First-principles data

Calculations on BaCa2V2O8 [No. 166] with r²SCAN yield a volume of 14 Å³/atom. With HSE06 + spin-orbit coupling, we obtain for conduction-band electrons in Zn(AsF6)2 [No. 2] a thermoelectric power at 300 K and a carrier density of 1e+18 cm⁻³ of -456 uV/K, a thermoelectric power at 300 K and a carrier density of 1e+19 cm⁻³ of -262 uV/K, a thermoelectric power at 300 K and a carrier density of 1e+20 cm⁻³ of -98 uV/K and a thermoelectric power at 300 K and a carrier density of 1e+21 cm⁻³ of -23 uV/K. Calculations on LaZrTe3 [No. 12] with r2SCAN+rVV10 yield a C44 of 30.7 GPa, a C55 of 32.7 GPa, a C66 of 31.2 GPa, a C15 of -12.7 GPa, a C25 of -1.8 GPa and a C35 of 2.4 GPa. Calculations on LaPd2Si3 [I4/mmm] with r²SCAN yield an absorptive part of the interband relative permittivity at 3 eV of 10 and an absorptive part of the interband relative permittivity at 5 eV of 8.2. With r²SCAN, we obtain for BaHfN2 [No. 129] a Hf–N nearest-neighbor distance of 1.98 Å and a Ba–N nearest-neighbor distance of 2.77 Å. Calculations on Tl2BaTe2 [No. 164] with HSE yield a calculated E_gap of 1.9 eV. Calculations on BaAgIn2 [Cmcm] with r²SCAN yield an elastic shear modulus of 15.6 GPa, an E of 41.3 GPa, a Poisson ratio (ν) of 0.32, a ρ_calc of 6.71 g/cm^3, a bulk modulus of 38.1 GPa and a universal anisotropy factor A_U of 1.1. Calculations on B2 YbAu with r²SCAN yield a K_0 of 74 GPa. Calculations on ordered Rb0.5K1.5NaAs [No. 156] with r2SCAN+rVV10 yield a Na–As nearest-neighbor distance of 3.07 Å, a K–K nearest-neighbor distance of 3.47 Å, a K–Na nearest-neighbor distance of 3.49 Å and a Rb–K nearest-neighbor distance of 3.51 Å. With HSE, we obtain for SiHTe [No. 12] a calculated minimum direct band gap of 2.61 eV, a calculated band gap including spin-orbit coupling of 2.52 eV and a calculated spin-orbit-corrected direct band-gap energy of 2.56 eV. With r2SCAN+rVV10, we obtain for C4H4CdN4O6 [No. 14] a calculated monolayer band gap of 2.52 eV. With r²SCAN, we obtain for Sc5Pd2 [No. 66] a DOS at the Fermi level of 0.79 per eV per atom.